Simulation summary

compound  space group  case  method  remark  result
tetragonal Ca2ZrIr4Ge3  P-4m2, no. 115  -  r2SCAN  -  ⟨q_Bader⟩(Ca) 1.43 e; ⟨q_Bader⟩(Zr) 1.62 e; ⟨q_Bader⟩(Ir) -1.23 e; ⟨q_Bader⟩(Ge) 0.15 e
monoclinic Lu2MoO6  C2/c, no. 15  -  r2SCAN's bands fitted to HSE06's (with spin-orbit coupling)  -  bandgap of the input band structure (HSE06 with SOC) 3.18 eV
Nb0.75Ta0.25B2  P6/mmm  random alloy  r2SCAN  -  energy of mixing -2.5 meV atom⁻¹; solid-solution interaction parameter W -0.040 eV per shared site; mass per unit volume 8.21 g/cm³; relative volume of mixing ΔV_mix/V_Vegard 0.0 %
CuScZrS4  Imma  -  r2SCAN+SOC  The undoped crystal's own electrons and holes change the coefficient by 10 μV/K or more up to 10¹⁹ per cm³ at 300 K, up to 10²⁰ at 600 K and up to 10²⁰ at 900 K, and the second set's often at heavier doping and lower temperature too. Those values, of which some even have their sign reversed, hang on the gap, and on giving electrons and holes the same relaxation time. r2SCAN usually makes a gap too narrow. HSE06 gives these bands a gap of 0.74 eV  undoped electrical conductivity over relaxation time along the a axis at 300 K 0.16 ×10¹⁸ per Ω m s; undoped electrical conductivity over relaxation time along the a axis at 600 K 1.0 ×10¹⁸ per Ω m s; undoped electrical conductivity over relaxation time along the a axis at 900 K 2.7 ×10¹⁸ per Ω m s; undoped electrical conductivity over relaxation time along the b axis at 300 K 0.26 ×10¹⁸ per Ω m s; undoped electrical conductivity over relaxation time along the b axis at 600 K 1.5 ×10¹⁸ per Ω m s; undoped electrical conductivity over relaxation time along the b axis at 900 K 3.6 ×10¹⁸ per Ω m s
3R-AgRhO2  -  H_i  DD-RSH-CAM  -  ε(+1/-1) − Ev 1.86 eV; Ec − ε(+1/-1) 0.56 eV
LiAlS2  I-42d  -  PET-OMAD-S (machine-learned potential)  -  min. optical phonon freq. at Γ (imag. as negative) 127.2 cm-1
triclinic C15H12CoN6O3  P-1, no. 2  -  HSE06  -  calculated direct band gap 3.13 eV
Mn2Co2RhIrAl2  P-4m2  -  r2SCAN  -  CIELAB lightness L* 75; a* coordinate in CIELAB color space -1; b* value -2; chroma (C*ab) 2
orthorhombic CaMnZr2N4  Cmcm, no. 63  -  r2SCAN  -  magnitude of the Mn quadrupole coupling constant 9.97 MHz; highest nuclear quadrupole resonance frequency of manganese 2.81 MHz; EFG Vzz (Zr) 3.03 ×10²¹ V/m²; quadrupole asymmetry parameter for zirconium 0.17; magnitude of the Zr quadrupole coupling constant 12.9 MHz; highest nuclear quadrupole resonance frequency of zirconium 3.85 MHz
rhombohedral Sr3FeRhO6  R-3c, no. 167  -  r2SCAN+U  -  in-plane (ab) hole effective mass 6.7 m₀; hole effective mass along the c axis 1.1 m₀
rhombohedral Na3PaNp3S8  R-3m, no. 166  -  r2SCAN  -  calculated energy band gap 0.28 eV
monoclinic HfZrTaN3  C2/c, no. 15  -  PBEsol  -  volume 11.2 A^3/atom
tetragonal La3Ti2Ge4N11  P4, no. 75  -  r2SCAN  -  mass per unit volume 5.45 g/cm³; E_compound − E_competing phases 20 meV atom⁻¹; energy of cohesion 5.48 eV/atom
Fm-3m ThN(100) on Fm-3m BaF2(111)  -  -  r2SCAN+rVV10  -  shortest nearest-neighbour distance across the interface 2.51 angstrom; interfacial dipole shift 1.05 eV
trigonal AgScSe2  P-3m1, no. 164  Br_Se  r2SCAN with HSE06 band edges  -  ε(+1/0) − Ev 1.50 eV; Ec − ε(+1/0) 0.02 eV
orthorhombic calcium metaniobate  Pbam, no. 55  -  r2SCAN  -  average atomic basin volume of calcium from Bader analysis 13.1 Å^3; average atomic basin volume of niobium from Bader analysis 9.2 Å^3; average atomic basin volume of oxygen from Bader analysis 14.4 Å^3